First-principles data

| Compound | Space group | Method | Remark | Result |
|---|---|---|---|---|
| double perovskite strontium aluminum tantalate (Sr2AlTaO6) | #225 | r2SCAN | - | volume V at T = 300 K 11.94 Å³/atom; density at 300 K 6.67 g/cm3; static bulk modulus 188 GPa; B(0 K) 184 GPa; B(300 K) 181 GPa; isobaric heat capacity at 300 K 196 J/(mol K) |
| amorphous Hf51Ti49 oxide | - | r²SCAN+rVV10 | a learned potential made the glass | vibrational entropy (300 K) 2.25 k_B per atom; E$_{ZPE}$ 71.5 meV/atom |